We ran DFT (r2SCAN) on KLiPa₂S₅ in I4/mcm and found that its magnetization is 0.11 T.

We ran DFT (r2SCAN) on a Ti₂Ga₃(121) slab in P4/m (Ti₂Ga₃ termination above Ti₂Ga₃) and found that its shift of the outer Ti atoms toward the vacuum, relative to the slab midplane is -0.13 Å.